When the (110) face of orthorhombic Mo2B3 (Cmcm, #63) (Mo-terminated, with Mo and B beneath) is calculated with DFT-r2SCAN, the isotropic part of the surface stress tensor (positive for tension) is 2.3 N/m.

When the (10-11) surface of La5Bi3 (P63/mcm) (ending in half a plane of La over Bi) is calculated with r2SCAN+rVV10, the isotropic part of the surface stress tensor (positive for tension) is 0.8 N/m.

We ran DFT-r2SCAN on the (10-10) face of hexagonal CaCdSn (P-62m, #189) (Ca-terminated, with Sn beneath) and found that its isotropic part of the surface stress tensor (positive for tension) is 0.7 N/m.

We ran DFT-r2SCAN on the (010) face of monoclinic Ho2Al3Si2 (C2/m, #12) (Ho2Al3Si2-terminated, with Ho2Al3Si2 beneath) and found that its isotropic part of the surface stress tensor (positive for tension) is 2.3 N/m.

When the (101) face of triclinic CoPO3F·3H2O (P-1, #2) (O-terminated, with FH beneath) is calculated with r2SCAN+U+rVV10, the isotropic part of the surface stress tensor (positive for tension) is 0.4 N/m.

We ran r2SCAN+rVV10 on the (101) face of monoclinic PtNb8S20 (C2/m, #12) (S-terminated, with 3 S beneath) and found that its isotropic part of the surface stress tensor (positive for tension) is 0.2 N/m.

When the (10-10) face of hexagonal Sc2AsSe (P63/mmc, #194) (terminated by Se (out of Sc2Se), with 2 Sc (out of Sc2Se) and 2 As beneath) is calculated with DFT-r2SCAN, the isotropic part of the surface stress tensor (positive for tension) is 0.6 N/m.

When the (100) face of pyrite-type MnTe2 (terminated by half a plane of Mn, with Te beneath) is calculated with r2SCAN+rVV10, the isotropic part of the surface stress tensor (positive for tension) is -0.1 N/m.

When the (010) face of monoclinic Ba2Bi2O2Se3 (C2/m, #12) (terminated by Se (out of Ba2Bi2O2Se3), with Ba2Bi2O2Se2 (out of Ba2Bi2O2Se3) and Ba2Bi2O2Se3 beneath) is calculated with r2SCAN+rVV10, the isotropic part of the surface stress tensor (positive for tension) is -0.3 N/m.

We ran DFT-r2SCAN on the (221) surface of Pd3Zn5 (Cmmm) (ending in PdZn over PdZn3) and found that its isotropic part of the surface stress tensor (positive for tension) is 2.6 N/m.

We ran DFT-r2SCAN on the (100) surface of NiCo5S8 (F-43m) (ending in half a plane of Ni over 2 S) and found that its isotropic part of the surface stress tensor (positive for tension) is -0.3 N/m.

We ran DFT-r2SCAN on the (010) face of monoclinic MgIrP (P21/c, #14) (MgIrP-terminated, with MgIrP beneath) and found that its isotropic part of the surface stress tensor (positive for tension) is 0.6 N/m.